Computed values

DFT-PBE gives LiNiF₄ [Cmmm] (remark: doubtful; other calculations of this phase find no net moment) a magnetic moment per formula unit of 1.00 μB. r2SCAN+U predicts that Li₂CrF₄ [C2/m] (remark: the magnetic order is undecided) has a magnetic moment per formula unit of 4.00 μB. r2SCAN+rVV10 gives InGa₃(BO₃)₄ [P2₁/c] a magnetic moment per formula unit of 0.00 μB. mBEEF predicts that NpS2 [P4/nmm] (remark: another spin order may be lower) has a magnetic moment per formula unit of 3.63 μB. DFT-r2SCAN predicts that Sr6Ge2V3O16 [I4/mmm] (remark: the magnetic order is undecided) has a magnetic moment per formula unit of 3.00 μB. optB86b-vdW predicts that vacancy-ordered double perovskite cesium hexachlorostannate has a magnetic moment per formula unit of 0.00 μB. DFT-PBEsol gives La₁₂Co₆Sn [Im3̄] a magnetic moment per formula unit of 0.00 μB. r2SCAN+U gives Rb2ZnCrF6 [P4/mbm] (remark: the magnetic order is undecided) a magnetic moment per formula unit of 4.0 μB. DFT-r2SCAN predicts that Bi2Se3 [Pnnm] has a magnetic moment per formula unit of 0.00 μB. DFT-PBEsol gives HgPt2O6 [Pnnm] a magnetic moment per formula unit of 0.00 μB. HSE06+D3 gives Cd2SeBr2 [P-3m1] a magnetic moment per formula unit of 0.00 μB. DFT-r2SCAN predicts that Y3CAs [Cmcm] has a magnetic moment per formula unit of 0.00 μB.